Computed values

r2SCAN+rVV10 predicts that VCuK2S4 (Fddd) has an electron density of states mass of 4.5 m_e, an effective density of conduction states at 300 K of 2.4e+20 per cm³, a distance to the next conduction band of 0.00 eV, a hole mass of 1.9 m_e, a hole density of states mass of 4.3 m_e and an effective density of valence states at 300 K of 2.2e+20 per cm³.
r2SCAN+rVV10 predicts that C24H20N6O2 (P-1) has an electron density of states mass of 5.7 m_e, an effective density of conduction states at 300 K of 3.4e+20 per cm³, a distance to the next conduction band of 0.34 eV, a hole density of states mass of 19 m_e, an effective density of valence states at 300 K of 2.1e+21 per cm³ and a distance to the next valence band of 1.10 eV.
r2SCAN+U gives Sr2V3O9H (P2_1/m) an electron density of states mass of 10 m_e, an effective density of conduction states at 300 K of 8.2e+20 per cm³, a distance to the next conduction band of its spin of 0.47 eV, a hole density of states mass of 22 m_e, an effective density of valence states at 300 K of 2.6e+21 per cm³ and a distance to the next valence band of its spin of 0.15 eV.
r2SCAN+rVV10 gives C11H10N2O2S2 (P-1) an electron density of states mass of 3.9 m_e, an effective density of conduction states at 300 K of 1.9e+20 per cm³, a distance to the next conduction band of 0.32 eV, a hole mass of 8.1 m_e, a hole density of states mass of 9.1 m_e and an effective density of valence states at 300 K of 6.9e+20 per cm³.
r2SCAN+rVV10 predicts that NpB4H16 (P4_2/nmc) has an electron density of states mass of 21 m_e, an effective density of conduction states at 300 K of 2.5e+21 per cm³, a distance to the next conduction band of its spin of 0.00 eV, a distance to the conduction bottom of the other spin of 0.94 eV, a hole density of states mass of 21 m_e and an effective density of valence states at 300 K of 2.4e+21 per cm³.
r2SCAN+rVV10 predicts that Cs2WS4 (cesium tetrathiotungstate) (Pnma) has an electron density of states mass of 1.5 m_e, an effective density of conduction states at 300 K of 4.8e+19 per cm³, a distance to the next conduction band of 0.03 eV, a hole mass of 2.6 m_e, a hole density of states mass of 4.0 m_e and an effective density of valence states at 300 K of 2e+20 per cm³.
r2SCAN predicts that MgMoO4·H2O (P-1) has an electron density of states mass of 6.9 m_e, an effective density of conduction states at 300 K of 4.6e+20 per cm³, a distance to the next conduction band of 0.07 eV, a hole mass of 11 m_e, a hole density of states mass of 14 m_e and an effective density of valence states at 300 K of 1.3e+21 per cm³.
r2SCAN gives MgPb2TeO8 (Cmmm) an electron density of states mass of 0.20 m_e, an effective density of conduction states at 300 K of 2.2e+18 per cm³, a distance to the next conduction band of 3.50 eV, a hole mass of 2.0 m_e, a hole density of states mass of 1.8 m_e and an effective density of valence states at 300 K of 6.3e+19 per cm³.
r2SCAN predicts that NZP-type potassium zirconium phosphate has an electron density of states mass of 11 m_e, an effective density of conduction states at 300 K of 8.7e+20 per cm³, a distance to the next conduction band of 0.00 eV, a hole mass of 2.3 m_e, a hole density of states mass of 2.5 m_e and an effective density of valence states at 300 K of 9.7e+19 per cm³.
r2SCAN+rVV10 gives C15H19ClN2Pd (P-1) an electron density of states mass of 10 m_e, an effective density of conduction states at 300 K of 8.2e+20 per cm³, a distance to the next conduction band of 0.16 eV, a hole density of states mass of 17 m_e, an effective density of valence states at 300 K of 1.7e+21 per cm³ and a distance to the next valence band of 0.67 eV.
r2SCAN+rVV10 gives PaNaK2Br8 (P2/m) an electron density of states mass of 27 m_e, an effective density of conduction states at 300 K of 3.4e+21 per cm³, a distance to the next conduction band of 0.22 eV, a hole mass of 13 m_e, a hole density of states mass of 12 m_e and an effective density of valence states at 300 K of 1e+21 per cm³.
r2SCAN+rVV10 gives C6H10NNaO9S (P-1) an electron density of states mass of 15 m_e, an effective density of conduction states at 300 K of 1.5e+21 per cm³, a distance to the next conduction band of 0.01 eV, a hole mass of 15 m_e, a hole density of states mass of 10 m_e and an effective density of valence states at 300 K of 7.9e+20 per cm³.
r2SCAN gives Al2Te2O7 (C2/c) an electron density of states mass of 1.7 m_e, an effective density of conduction states at 300 K of 5.3e+19 per cm³, a distance to the next conduction band of 0.40 eV, a hole mass of 1.2 m_e, a hole density of states mass of 5.7 m_e and an effective density of valence states at 300 K of 3.4e+20 per cm³.
r2SCAN+rVV10 gives Cs4HBr2F (P2/m) an electron density of states mass of 0.67 m_e, an effective density of conduction states at 300 K of 1.4e+19 per cm³, a distance to the next conduction band of 0.38 eV, a hole mass of 5.8 m_e, a hole density of states mass of 5.0 m_e and an effective density of valence states at 300 K of 2.8e+20 per cm³.
r2SCAN predicts that Li3CuF7 (Cm) has an electron density of states mass of 3.3 m_e, an effective density of conduction states at 300 K of 1.5e+20 per cm³, a distance to the next conduction band of its spin of 0.81 eV, a hole mass of 5.0 m_e, a hole density of states mass of 6.5 m_e and an effective density of valence states at 300 K of 4.2e+20 per cm³.
r2SCAN+U+rVV10 gives NiPbCs2Cl6 (Fm-3m) an electron density of states mass of 9.2 m_e, an effective density of conduction states at 300 K of 7.1e+20 per cm³, a distance to the next conduction band of its spin of 0.00 eV, a hole mass of 0.92 m_e, a hole density of states mass of 1.8 m_e and an effective density of valence states at 300 K of 6.2e+19 per cm³.
r2SCAN gives GaAcSr2O5 (I4/mcm) an electron density of states mass of 0.37 m_e, an effective density of conduction states at 300 K of 5.7e+18 per cm³, a distance to the next conduction band of 1.12 eV, a hole mass of 2.3 m_e, a hole density of states mass of 10 m_e and an effective density of valence states at 300 K of 8.5e+20 per cm³.
r2SCAN+rVV10 gives Fr2NbSCl5 (I4mm) an electron density of states mass of 2.8 m_e, an effective density of conduction states at 300 K of 1.2e+20 per cm³, a distance to the next conduction band of 0.68 eV, a hole mass of 3.4 m_e, a hole density of states mass of 6.3 m_e and an effective density of valence states at 300 K of 4e+20 per cm³.
r2SCAN+U gives TiMn2BaSi2O10 (P2_1/m) an electron density of states mass of 3.3 m_e, an effective density of conduction states at 300 K of 1.5e+20 per cm³, a distance to the next conduction band of its spin of 0.69 eV, a distance to the conduction bottom of the other spin of 2.81 eV, a hole mass of 5.8 m_e and a hole density of states mass of 6.4 m_e.
r2SCAN gives CuLuO3 (Pnma) an electron density of states mass of 2.4 m_e, an effective density of conduction states at 300 K of 9.1e+19 per cm³, a distance to the next conduction band of 0.04 eV, a hole mass of 3.5 m_e, a hole density of states mass of 6.5 m_e and an effective density of valence states at 300 K of 4.2e+20 per cm³.
r2SCAN gives henmilite (Ca2CuB2O12H12) (P-1) an electron density of states mass of 22 m_e, an effective density of conduction states at 300 K of 2.6e+21 per cm³, a distance to the next conduction band of its spin of 1.87 eV, a hole density of states mass of 20 m_e, an effective density of valence states at 300 K of 2.2e+21 per cm³ and a distance to the next valence band of its spin of 0.88 eV.
r2SCAN predicts that KClO3 (Pnma) has an electron density of states mass of 8.2 m_e, an effective density of conduction states at 300 K of 5.9e+20 per cm³, a distance to the next conduction band of 0.00 eV, a hole mass of 11 m_e, a hole density of states mass of 20 m_e and an effective density of valence states at 300 K of 2.3e+21 per cm³.
r2SCAN+rVV10 gives YAg2CsCl6 (R3) an electron density of states mass of 0.42 m_e, an effective density of conduction states at 300 K of 6.9e+18 per cm³, a distance to the next conduction band of 1.02 eV, a hole mass of 1.9 m_e, a hole density of states mass of 6.0 m_e and an effective density of valence states at 300 K of 3.7e+20 per cm³.
r2SCAN gives KRaGdWO6 (F-43m) an electron density of states mass of 1.3 m_e, an effective density of conduction states at 300 K of 3.9e+19 per cm³, a distance to the next conduction band of its spin of 0.77 eV, a distance to the conduction bottom of the other spin of 0.15 eV, a hole mass of 3.1 m_e and a hole density of states mass of 9.9 m_e.
r2SCAN gives TaCu2LaBa2O8 (P4/mmm) an electron density of states mass of 1.7 m_e, an effective density of conduction states at 300 K of 5.4e+19 per cm³, a distance to the next conduction band of its spin of 0.02 eV, a hole mass of 0.66 m_e, a hole density of states mass of 3.3 m_e and an effective density of valence states at 300 K of 1.5e+20 per cm³.
r2SCAN gives HfFeRhAl (F-43m) an electron density of states mass of 4.0 m_e, an effective density of conduction states at 300 K of 2e+20 per cm³, a distance to the next conduction band of its spin of 0.00 eV, a hole mass of 0.29 m_e, a hole density of states mass of 0.79 m_e and an effective density of valence states at 300 K of 1.8e+19 per cm³.
r2SCAN+rVV10 gives PdC10N2H8I2Cl2 (P-1) an electron density of states mass of 6.6 m_e, an effective density of conduction states at 300 K of 4.2e+20 per cm³, a distance to the next conduction band of 0.36 eV, a hole mass of 4.2 m_e, a hole density of states mass of 4.8 m_e and an effective density of valence states at 300 K of 2.6e+20 per cm³.
r2SCAN predicts that NiSiSe (Pca2_1) has an electron density of states mass of 1.2 m_e, an effective density of conduction states at 300 K of 3.2e+19 per cm³, a distance to the next conduction band of 0.12 eV, a hole mass of 0.36 m_e, a hole density of states mass of 1.0 m_e and an effective density of valence states at 300 K of 2.7e+19 per cm³.
r2SCAN+U gives V2NbO6 (P1) an electron density of states mass of 5.6 m_e, an effective density of conduction states at 300 K of 3.3e+20 per cm³, a distance to the next conduction band of its spin of 0.14 eV, a hole mass of 23 m_e, a hole density of states mass of 23 m_e and an effective density of valence states at 300 K of 2.8e+21 per cm³.
r2SCAN+rVV10 gives Cs2NaCaBr5 (Cmc21) an electron density of states mass of 0.43 m_e, an effective density of conduction states at 300 K of 7.1e+18 per cm³, a distance to the next conduction band of 0.09 eV, a hole mass of 12 m_e, a hole density of states mass of 12 m_e and an effective density of valence states at 300 K of 1.1e+21 per cm³.
r2SCAN+rVV10 predicts that Bi2NaCl7 (P-1) has an electron density of states mass of 1.2 m_e, an effective density of conduction states at 300 K of 3.3e+19 per cm³, a distance to the next conduction band of 0.53 eV, a hole mass of 3.1 m_e, a hole density of states mass of 3.9 m_e and an effective density of valence states at 300 K of 1.9e+20 per cm³.
r2SCAN gives T′-neodymium cuprate an electron density of states mass of 2.4 m_e, an effective density of conduction states at 300 K of 9.4e+19 per cm³, a distance to the next conduction band of its spin of 4.52 eV, a hole mass of 0.52 m_e, a hole density of states mass of 2.6 m_e and an effective density of valence states at 300 K of 1.1e+20 per cm³.